Computed values

Formula; Space group; System; Functional; Remark; Result
BiTeI; P3m1; -; PBE; the highest polar mode's; Γ-point TO mode frequency 145 cm-1
HfNiSi3; Cmmm; -; r2SCAN; -; average imaginary part of the interband relative permittivity (800–2500 nm) 37
Sr2PdSi; Amm2; -; r2SCAN; -; "ε2^inter(0.5 eV) 12; ε2^inter(0.75 eV) 6.7; ε2^inter(1 eV) 9.1; ε2^inter(1.25 eV) 17; ε2^inter(1.5 eV) 17; ε2^inter(2 eV) 11"
film of AlInN2(010) [wurtzite (10-10)] on ZnO(10-10); -; -; r2SCAN+rVV10 with HSE06 band edges; -; "hole barrier from the film into the substrate 0.705 eV; electron barrier from the substrate into the film 0.698 eV"
orthorhombic DyNiO3; -; -; r2SCAN+U; -; mean atomic volume 10.6 Å^3/atom
ordered YMg0.8Zn0.2; P4/mmm; -; r2SCAN; -; "saturation magnetization 0.022 T; Fermi-level spin polarization 2 %"
Ta3MoCo2; Fmm2; -; r2SCAN; -; K0 247 GPa
La3AuGe; P-1; -; r2SCAN; -; "saturation magnetization 0.004 T; Fermi-level spin polarization 14 %"
K2CuAsBr6; Fm-3m; -; r2SCAN+rVV10; -; formation energy from the elements -1.03 eV/atom
MgZn3S2Se2; R3m; +1% uniaxial strain along [0001]; r2SCAN; -; "frequency of the lowest Γ-point optical mode (negative values denote imaginary frequencies) 46.30 cm-1; mean electronic dielectric constant ε∞ 5.370; directionally averaged long-wavelength refractive index 2.317; optical birefringence (extraordinary minus ordinary) -0.003"
hexahydroborite (Ca[B(OH)4]2·2H2O); -; holes; r2SCAN with spin–orbit coupling; -; "Seebeck coefficient at 900 K and a carrier concentration of 1e+18 cm⁻³ 836 μV/K; Seebeck coefficient at 900 K and a carrier concentration of 1e+19 cm⁻³ 637 μV/K; Seebeck coefficient at 900 K and a carrier concentration of 1e+20 cm⁻³ 439 μV/K; Seebeck coefficient at 900 K and a carrier concentration of 1e+21 cm⁻³ 243 μV/K"
MoS2/ZrSe2 van der Waals heterostructure; -; -; r2SCAN+rVV10 with HSE06 band edges; -; electron barrier from the bottom layer into the top layer 0.733 eV
YNi4Ge2; P42/mnm; -; r2SCAN; -; K0 155 GPa
Pb3O2(OH)Cl; Pmc21; -; r2SCAN+rVV10; -; "exfoliation energy without layer relaxation 51.1 meV/Å^2; interlayer distance in the bulk crystal 6.87 Å; closest interlayer contact distance 2.21 Å"
BaLi4Sb2; R-3m; +6.75% shear strain between [0001] and [11-20]; evGW0@r2SCAN; -; "calculated smallest direct gap 1.921 eV; optical transition energy (median) 4.201 eV"
Ag4ZnGa7; P-3m1; -; r2SCAN; -; "volume-specific absorption cross-section σ_abs/V of a small sphere in H₂O (400–700 nm) 6.4 μm²/μm³; volume-specific absorption cross-section σ_abs/V of a small sphere in H₂O (700–1350 nm) 1.9 μm²/μm³"